| formula | symmetry | method | result |
|---|---|---|---|
| Mg$_{3}$MoN$_{4}$ (magnesium molybdenum nitride) | Pmn2$_{1}$, No. 31 | an optimally tuned hybrid (PBE-based, with a spin-orbit correction) | calculated E$_{g}$^dir − E$_{g}$ (optimally tuned hybrid) 0.07 eV |
| LiCaP (lithium calcium phosphide) | P4/nmm, No. 129 | an optimally tuned hybrid (PBE-based) | calculated E$_{g}$^dir − E$_{g}$ (optimally tuned hybrid) 0.08 eV; tuned percentage of short-range HF exchange 26.3 %; position variance ⟨r²⟩ − ⟨r⟩² of the tuning Wannier function 3.07 Å² |
| c-BP | - | an optimally tuned hybrid (PBE-based) | calculated E$_{g}$^dir − E$_{g}$ (optimally tuned hybrid) 2.34 eV; tuned percentage of short-range HF exchange 22.1 %; position variance ⟨r²⟩ − ⟨r⟩² of the tuning Wannier function 2.86 Å² |
| LiBeAs (lithium beryllium arsenide) | P4/nmm, No. 129 | an optimally tuned hybrid (PBE-based, with a spin-orbit correction) | calculated E$_{g}$^dir − E$_{g}$ (optimally tuned hybrid) 0.33 eV |